Calculated properties

Q: What does r2SCAN+rVV10 give for Pd$_5$Te$_3$ in P$\bar{4}$3m?
A: The volume of the unit cell is 163.5 Å³, the number of formula units Z is 1 and the volume per atom is 20.44 Å³.

Task: estimate the GGA-PBE result for wurtzite ZnS in P63mc.
Answer: unit cell volume 80.56 Å³ and number of atoms in the cell 4

Task: estimate the r²SCAN result for UO$_2$ in Cmce.
Answer: cell volume V (12 atoms) 163.3 Å³

Task: estimate the r²SCAN result for CdZn$_3$Te$_4$ in I$\bar{4}$2m.
Answer: volume of the unit cell 481.8 Å³, number of atoms in the cell 16 and volume per atom 30.11 Å³

Task: estimate the MACE-MPA-0 (machine-learned potential) result for GaSb in P2/m.
Answer: unit-cell volume 48.14 Å³ and number of atoms in the cell 2

Task: estimate the GGA-PBEsol result for rock-salt RbH in Fm$\bar{3}$m.
Answer: unit cell volume (Z = 4) 208.2 Å³

Task: estimate the rev-vdW-DF2 result for orthorhombic GeS in Pnma.
Answer: cell volume (8 atoms) 167.4 Å³ and volume per atom 20.92 Å³

Q: What does r2SCAN+rVV10 give for Se in Pm$\bar{3}$m?
A: The volume of the conventional unit cell (1 atom) is 22.02 Å³ and the volume per atom is 22.02 Å³.

Task: estimate the HISS+SOC result for InGa5B2As8 in R3m.
Answer: unit cell volume (hexagonal axes) 997.6 Å³ and number of formula units Z 3

Task: estimate the r²SCAN result for NaLiSn$_4$Cl$_{10}$ in I422.
Answer: unit-cell volume 842.3 Å³, number of formula units Z 2 and volume per atom 26.32 Å³

Task: estimate the vdW-DF2 result for chalcopyrite-type CuPN$_2$.
Answer: unit cell volume (Z = 4) 165.3 Å³

Q: What does HSEsol give for Li$_2$InAlTe$_4$ in I$\bar{4}$?
A: The cell volume is 489.9 Å³ and the number of formula units Z is 2.